DFT results

Tl5PbSi3 in P-3m1
functional: r2SCAN
net magnetic moment μ: 0.00 μB per atom

tetragonal Y₂Ir₅SnSi₂ in P4/mbm, #127
functional: r2SCAN
ε″ (interband, 0.5 eV): 31
ε″ (interband, 0.75 eV): 23
ε″ (interband, 1 eV): 17
ε″ (interband, 1.25 eV): 19
ε″ (interband, 1.5 eV): 14
ε″ (interband, 2 eV): 15